| formula | space group | method | result |
|---|---|---|---|
| Li2SrSiO4 (lithium strontium orthosilicate) | No. 152 | r2SCAN | vibrational entropy at 50 K 5.6 J/(mol K); vibrational entropy at 100 K 25.6 J/(mol K); vibrational entropy at 200 K 77.6 J/(mol K); vibrational entropy at 298 K 127.2 J/(mol K); vibrational entropy at 600 K 240.0 J/(mol K); vibrational entropy at 1000 K 334.4 J/(mol K) |
| Sc6RuPd | No. 139 | r2SCAN | energy above the ground-state hull 74 meV atom⁻¹; cohesive energy 4.69 eV/atom; density of states at the Fermi energy 0.67 per eV per atom; bare electronic specific heat coefficient γ 12.72 mJ/(mol K²); theoretical density 4.68 g cm⁻³ |